DFT results

HgZnSi2As4 (I-42m) was studied in r2SCAN+rVV10, where its volume of the conventional unit cell (16 atoms) equals 359.5 Å³.

Within TM, intermetallic Cu3Ir (I4/mmm) is found to have a volume of the conventional unit cell (Z = 2) of 96.81 Å³.